[r²SCAN+D3(BJ)] C7H6ClNO4S (P-1, #2), -1.5% uniaxial strain along [001]: uniaxial stress (tension positive) = -0.188 GPa